Computed values

- BaBOF3 (space group P21/c): r²SCAN bulk modulus 54 GPa
- CsGaHO10P3 (space group C2), p-type carriers: r²SCAN+SOC (remark: The holes are so heavy that they may hop rather than move in bands, which the calculation assumes) Seebeck coefficient at 900 K (doping 1e+18 per cm³) 842 μV/K, Seebeck coefficient at 900 K (doping 1e+19 per cm³) 643 μV/K, Seebeck coefficient at 900 K (doping 1e+20 per cm³) 445 μV/K, Seebeck coefficient at 900 K (doping 1e+21 per cm³) 245 μV/K
- Ge4LaY2 (space group Immm): r²SCAN (remark: metallic, and in good metals electrons carry most of the heat) electronic thermal conductivity by Wiedemann Franz at 300 K (PBEsol) 18 W/(m K), bulk over shear modulus 2.16, longitudinal sound speed 4.44 km/s, transverse sound speed 2.38 km/s, mean sound speed 2.65 km/s, Debye temperature 277 K, minimum lattice thermal conductivity 0.63 W/(m K)
- AlNbCl8 (space group Cmcm): r²SCAN+rVV10 mean Bader basin volume (Al) 4.6 Å³, mean Bader basin volume (Nb) 11.1 Å³, mean Bader basin volume (Cl) 31.3 Å³
- AuIn2Sn (space group Pm): SevenNet-0 (machine-learned potential) lowest optical phonon at the zone centre (negative if imaginary) 29.92 cm⁻¹
- CrNbO4 (space group Pbcn): r²SCAN+U net magnetic moment 0.50 μB per atom
- Mo(110) on KCl(001) (rock salt structure): r²SCAN+rVV10 (remark: this method failed a lab check: a work of adhesion's change between two substrates) work of separation 0.450 J/m², work of adhesion (at most twice the metal's surface energy) 0.452 J/m², contact angle 150 degrees
- amorphous Si80Al20 oxynitride with 10% N: HSE06 (remark: a learned potential made the glass) calculated gap with tail states 5.334 eV
- CaCrO8P2Sr (space group P-1): r²SCAN+U electrons per atom (filled shells, Cr 3d) 4.4, band centre from the valence band top (filled shells, Cr 3d) -1.32 eV, electrons per atom (filled shells, P 3p) 1.0, band centre from the valence band top (filled shells, P 3p) -6.71 eV, electrons per atom (filled shells, O 2p) 5.1, band centre from the valence band top (filled shells, O 2p) -4.43 eV
- Fe2PdPt8 (space group C2/m): r²SCAN field gradient Vzz (Fe) -1.44 ×10²¹ V/m², field gradient's asymmetry (Fe) 0.51, field gradient Vzz (Pd) 1.36 ×10²¹ V/m², field gradient's asymmetry (Pd) 0.54, quadrupole coupling size (Pd) 21.7 MHz, highest NQR line (Pd) 6.20 MHz
- fcc Pt(111) deposited on rhombohedral BaSnF6(11-20): r²SCAN+rVV10 with HSE06 band edges (remark: this method failed a lab check: a barrier's change between two metals on one substrate) electron barrier 2.03 eV, hole barrier 5.72 eV
- glassy Ge–Te–S (8 at.% Ge, 9 at.% Te and 83 at.% S): r²SCAN with HSE06's shift (remark: a learned potential made the glass) refractive index at 1550 nm 2.323
- antiperovskite Ca3OSn (space group Pm-3m), elements: metals: r²SCAN energy of the cheapest swap of two unlike atoms 7.25 eV
- P3S2TeY6 (space group C2/m), applied [100]–[010] shear of +3.38%: GGA-PBEsol lowest optical phonon at the zone centre (negative if imaginary) 93.41 cm⁻¹
- NiPdPt (space group Cmcm): r²SCAN calculated band gap with spin-orbit coupling 0.00 eV
- Mo2SSe2Te (space group P-6m2), neutral S vacancy, 36-atom cell, from the pure elements: r²SCAN+rVV10 formation energy 3.70 eV